DFT results

According to DFT (r2SCAN), Pt7RhB3 [No. 8] has an interband ε2 (3 eV) of 13 and an interband ε2 (5 eV) of 8.4. At the r²SCAN+rVV10 level, SnGaCsS4 [No. 11] shows a hole mass (along b) of 0.40 m_e and a hole mass (along a) of 3.0 m_e. At the PET-MAD-S 1.6 (machine-learned potential) level, ZnRu2V [No. 123] shows a lowest optical phonon at the zone centre (negative if imaginary) of 124.7 cm⁻¹. According to DFT (r2SCAN), the SnCuEr(21-30) surface [No. 194] (top layer a half-occupied layer of Er, then CuSn) has an outer atoms move out from slab middle (Er) of -0.34 Å. At the optB86b-vdW level, Mg2Sc [No. 63] (remark: doubtful: it includes the strain energy of another functional's geometry) shows an energy of formation of 0.0 eV per atom. At the DFT (r2SCAN) level, Al7CuCa2 [No. 115] shows an elastic constant (C11) of 106 GPa, an elastic constant (C12) of 43.2 GPa, an elastic constant (C13) of 35.5 GPa, an elastic constant (C33) of 151 GPa, an elastic constant (C44) of 43.7 GPa and an elastic constant (C66) of 36.6 GPa. According to r²SCAN shifted to the HSE06 gap, NpLuO4 [No. 166] has a refractive index at 589 nm (across c) of 2.35 and a refractive index at 589 nm (along c) of 2.40. At the DFT (r2SCAN) level, SrZrO3 (strontium zirconium trioxide) [No. 148] shows an electron density of states mass of 3.2 m_e, an effective density of conduction states at 300 K of 1.4e+20 per cm³, a distance to the next conduction band of 0.08 eV, a hole mass of 3.9 m_e, a hole density of states mass of 12 m_e and an effective density of valence states at 300 K of 1e+21 per cm³. According to DFT (r2SCAN), KBiHf2O6 [R3] (remark: doubtful: two programs disagree under PBEsol) has a Poisson's ratio (Hill average) of 0.221 and a longitudinal speed of sound in a polycrystal of 5.096 km/s. At the hybrid DFT (HSE06) level, Cd3ZnSe4 [P-43m] shows a theoretical band gap of 1.7 eV. According to r²SCAN+rVV10 shifted to the HSE06 gap, NaHgAlCl4 [P21/m] has an onset of direct absorption at 1 per μm of 4.37 eV, a theoretical onset above band gap of 0.30 eV, an onset of direct absorption at 10 per μm of 4.52 eV, a direct absorption at 589 nm of 0.00 per μm and an efficiency of an ideal solar cell 0.5 μm thick by direct absorption of 0.0 %. At the r²SCAN and HSE06 level, Nb4Li3O12 [No. 1] (remark: signs depend on the cell's orientation) shows a piezoelectric stress coefficient (e21) of -2.16 C/m², a piezoelectric stress coefficient (e22) of 2.84 C/m², a piezoelectric stress coefficient (e23) of 0.15 C/m², a piezoelectric stress coefficient (e24) of -3.33 C/m², a piezoelectric stress coefficient (e25) of -0.36 C/m² and a piezoelectric stress coefficient (e26) of -0.74 C/m².